When orthorhombic La4GaBiO (Cmcm, orthorhombic) is calculated with r2SCAN+rVV10, the electrons per atom (filled shells, Ga 4p) is 2.3, the band centre from the Fermi level (filled shells, Ga 4p) is -1.07 eV, the electrons per atom (filled shells, Bi 6s) is 1.6, the band centre from the Fermi level (filled shells, Bi 6s) is -10.94 eV, the electrons per atom (filled shells, Bi 6p) is 3.6 and the band centre from the Fermi level (filled shells, Bi 6p) is -2.52 eV. When tetragonal Sn2CdS3 (I4/mmm, tetragonal) is calculated with rVV10, the density of states within about 0.2 eV of the Fermi level is 0.057 states/eV per atom, the elastic constant C11 is 83.18 GPa, the elastic constant C12 is 44.14 GPa, the elastic constant C13 is 23.24 GPa, the elastic constant C33 is 109.6 GPa and the elastic constant C44 is -1.96 GPa. We ran r2SCAN+rVV10 on trigonal Rb2PbSnBi2 (P3m1, trigonal) and found that its electrons per atom (filled shells, Bi 6p) is 3.6 and its band centre from the valence band top (filled shells, Bi 6p) is -2.16 eV. When cubic TiNi12In2Ga13 (F-43m, cubic) is calculated with r2SCAN+rVV10, the formation energy is -0.36 eV/atom. When W_Lu in zircon-type LuVO4 (I4_1/amd, tetragonal) (on 1 of 6 sublattice sites) is calculated with HSE06, the theoretical widest gap near the Fermi level is 2.156 eV, the theoretical gap between filled and empty levels is 1.456 eV, the net spin moment of the cell is 3 μB and the largest spin moment on one atom is 1.037 μB. Experiment gives undoped LuVO4 (I41/amd) a band gap of 3.8 eV (single crystal). We ran r2SCAN shifted to the HSE06 gap on orthorhombic Ga2GeO4 (Ama2, orthorhombic) and found that its refractive index at long wavelengths is 1.85, its electronic permittivity is 3.42, its refractive index at 589 nm is 1.90, its birefringence at long wavelengths is 0.071, its birefringence at 589 nm is 0.079 and its Abbe number is 25. When the (10-10) surface of hexagonal CdO (P6_3/mmc, hexagonal) (10.0 Å slab) is calculated with HSE06, the surface electron affinity is 4.37 eV. We ran r2SCAN on orthorhombic Y4AuInO (Cmcm, orthorhombic) and found that its formation energy is -1.35 eV/atom.